Simulation summary

Compound; Space group; System; Theory; Remark; Result
orthorhombic CrEuGeO5; Pbam; -; r2SCAN+U; -; "energy above the ground-state hull 0.0 meV/atom; density 6.50 g/cm3"
sodalite-type Al6Ca4O13; -; -; PBEsol+D3(BJ); -; "theoretical maximum bandgap in the neighbourhood of the Fermi energy 4.024 eV; theoretical energy separation between the highest filled and lowest empty states 4.024 eV"
B4As3N; P-43m; -; MACE-MPA-0 (machine-learned potential); -; bulk modulus B 164 GPa
BaHf2O5; C2/m; -; DFT-r2SCAN; -; bulk modulus B 131 GPa
triclinic C16H20CoMo6N6O22; P-1; -; DFT-HSE06; -; theoretical E_g^dir 3.00 eV
tetragonal Ca4SbAsO; I4mm; -; DFT-r2SCAN; -; "largest linear electro-optic coefficient 1.55 pm/V; maximum electro-optic figure of merit n³r 31.0 pm/V; maximum electro-optic figure of merit n³r/ε (ε along the field) 2.03 pm/V"
tetragonal Pd4Te; P-421c; -; DFT-r2SCAN; -; total magnetic moment per atom 0.0 μ_B/atom
orthorhombic BiGaPd4; Pmna; -; DFT-r2SCAN; -; "abs(C_Q) for Bi 359 MHz; highest-frequency Bi NQR line 57.8 MHz"
triclinic Nb3ScBi6O18; P1; -; DFT-HSE06; -; theoretical energy gap 3.8 eV
rhombohedral Zn2CdMgO4; R3m; +2% uniaxial strain along [0001]; DFT-PBEsol; -; theoretical energy gap 0.4 eV
a-W0.71Ni0.22Pt0.07; -; -; DFT-r2SCAN; a learned potential made the glass; "density 17.373 g/cm3; average coordination number 12.512; average bond distance 2.780 Å; formation energy per atom 0.263 eV per atom"
monoclinic In3Nb2Ti4C3; C2/c; -; DFT-r2SCAN; -; ρλ along the worst axis 38.3 ×10⁻¹⁶ Ω m²
BaTm2CuO5; Pnma; -; r2SCAN+U; -; "O 2p orbital occupancy per atom 5.1; centroid of the occupied O 2p PDOS (E_VBM = 0) -2.01 eV"
orthorhombic InLaCl4; Pnma; -; r2SCAN+rVV10; -; "V_zz at the La nucleus -3.76 ×10²¹ V/m²; asymmetry parameter of the electric field gradient at La 0.44; abs(C_Q) for La 18.7 MHz; highest-frequency La NQR line 3.93 MHz; V_zz at the In nucleus -1.36 ×10²¹ V/m²; asymmetry parameter of the electric field gradient at In 0.82"
tetragonal Al4Au3PdY2; P-4m2; -; DFT-r2SCAN; -; "small-sphere absorption in water over the 400–700 nm range 26 μm²/μm³; small-sphere absorption in water over the 700–1350 nm range 5.6 μm²/μm³"
monoclinic Sr3Se2O6I2; C2; -; r2SCAN shifted to the HSE06 gap; -; "n at 589 nm along the indicatrix axis 16° from the crystallographic c axis 1.86; refractive index along the b axis at 589 nm 1.92; refractive index at 589 nm for light polarized at 20° to a 1.94"
SrCaCu2Si2; P-3m1; -; DFT-r2SCAN; -; "V_zz at the Sr nucleus -4.42 ×10²¹ V/m²; asymmetry parameter of the electric field gradient at Sr 0.00; abs(C_Q) for Sr 32.6 MHz; highest-frequency Sr NQR line 5.44 MHz; V_zz at the Ca nucleus -1.19 ×10²¹ V/m²; asymmetry parameter of the electric field gradient at Ca 0.00"
monoclinic As2Se2S; C2/m; -; AMSET without the carriers' screening of phonons (r2SCAN's bands fitted to HSE06's, with spin-orbit coupling); -; "AMSET thermopower at n = 10¹⁹ cm⁻³ and T = 600 K -293 uV/K; polar optical phonon scattering rate of electrons in the pure crystal at 600 K 112.2 per ps; fraction of electron scattering due to polar phonons in the pure crystal at 600 K 90 %"
antiperovskite Ba3SnO; Pm-3m; holes; HSE06+SOC; -; "300 K Seebeck coefficient when doped to 1e+18 carriers per cubic centimeter 19 uV/K; 300 K Seebeck coefficient when doped to 1e+19 carriers per cubic centimeter 132 uV/K; 300 K Seebeck coefficient when doped to 1e+20 carriers per cubic centimeter 48 uV/K"
SrBi2SnO6; R3; -; r2SCAN shifted to the HSE06 gap+SOC; -; "static refractive index n(0) 2.27; electronic part of the relative permittivity (ε_el) 5.13; real refractive index (589 nm) 2.38; optical anisotropy Δn in the long-wavelength limit 0.064; birefringence at 589 nm 0.086; Abbe's number 13"
orthorhombic WBa3N4; Pnma; -; r2SCAN shifted to the HSE06 gap; -; "static refractive index n(0) 2.39; electronic part of the relative permittivity (ε_el) 5.71; real refractive index (589 nm) 2.52; optical anisotropy Δn in the long-wavelength limit 0.014; birefringence at 589 nm 0.020; Abbe's number 14"
tetragonal TaV8; I4/mmm; -; DFT-r2SCAN; -; volume 14 A^3/atom
monoclinic RuPSe; P21/c; +0.75% biaxial strain in the (001) plane; DFT-PBEsol; without LO-TO splitting; ω_max(Γ) 383 1/cm
hexagonal CoVAs; P-62m; -; DFT-r2SCAN; -; "V_zz at the V nucleus -2.62 ×10²¹ V/m²; asymmetry parameter of the electric field gradient at V 0.63; abs(C_Q) for V 3.29 MHz; highest-frequency V NQR line 0.675 MHz; V_zz at the Co nucleus -2.52 ×10²¹ V/m²; asymmetry parameter of the electric field gradient at Co 0.25"